Computed values

At the r²SCAN+U level, a (1 1 $\bar{1}$)-oriented surface of Fe$_2$O$_3$H$_3$Cl [No. 12] (O$_2$H$_2$ termination above 2 Fe, from the bulk band edges) shows a surface electron affinity (EA) of 2.32 eV.
At the r2SCAN level, the (10-10) surface of SrIrTeO6 [P312] (ending in SrO2 over Ir, from the bulk band edges) shows a surface electron affinity (EA) of 3.41 eV.
At the HSE06 level, a (1 1 0)-oriented surface of AgPF$_6$ [No. 225] (2 F termination above AgPF$_2$, from the bulk band edges) shows a surface electron affinity (EA) of 3.43 eV.
At the r2SCAN level, a (0 0 1)-oriented surface of SnMg$_2$GeP$_4$ [No. 82] (a half-occupied layer of P termination above MgSn, from the bulk band edges) shows a surface electron affinity (EA) of 3.75 eV.